Simulation summary

Q: What does DFT-r2SCAN give for MgAg2Au2Ga in Pmc21?
A: The modulus of the gallium nuclear quadrupole coupling e²Qq/h is 34.9 MHz and the position of the highest-frequency peak in the gallium NQR spectrum is 17.8 MHz.

Task: estimate the r²SCAN+rVV10 result for C$_{15}$H$_{11}$NO$_{2}$S in P-1, #2.
Answer: modulus of the sulfur nuclear quadrupole coupling e²Qq/h 57.4 MHz and position of the highest-frequency peak in the sulfur NQR spectrum 31.6 MHz

Q: What does DFT-r2SCAN give for VCoPd$_{6}$ in P4/mmm, #123?
A: The modulus of the cobalt nuclear quadrupole coupling e²Qq/h is 47.9 MHz and the position of the highest-frequency peak in the cobalt NQR spectrum is 10.3 MHz.

Q: What does DFT-r2SCAN give for VMo$_{2}$Al in Ama2, #40?
A: The modulus of the aluminum nuclear quadrupole coupling e²Qq/h is 0.892 MHz and the position of the highest-frequency peak in the aluminum NQR spectrum is 0.242 MHz.

Q: What does r²SCAN+rVV10 give for CaLaTeSe in R3m?
A: The modulus of the lanthanum nuclear quadrupole coupling e²Qq/h is 4.15 MHz, the position of the highest-frequency peak in the lanthanum NQR spectrum is 0.889 MHz, the Te-site V$_{zz}$ is 3.25 ×10²¹ V/m², the quadrupole asymmetry parameter for tellurium is 0.00, the Se-site V$_{zz}$ is -1.32 ×10²¹ V/m² and the quadrupole asymmetry parameter for selenium is 0.00.

Task: estimate the DFT-r2SCAN result for orthorhombic NbVPt2 in Cmmm, orthorhombic.
Answer: modulus of the vanadium nuclear quadrupole coupling e²Qq/h 2.12 MHz and position of the highest-frequency peak in the vanadium NQR spectrum 0.454 MHz

Task: estimate the DFT-r2SCAN result for Cu4Zn8In in I4/mmm.
Answer: modulus of the indium nuclear quadrupole coupling e²Qq/h 15.0 MHz and position of the highest-frequency peak in the indium NQR spectrum 2.50 MHz

Q: What does r²SCAN+rVV10 give for C$_{13}$H$_{6}$HgN$_{4}$OS$_{2}$ in C2/c, #15?
A: The modulus of the sulfur nuclear quadrupole coupling e²Qq/h is 32.8 MHz and the position of the highest-frequency peak in the sulfur NQR spectrum is 18.8 MHz.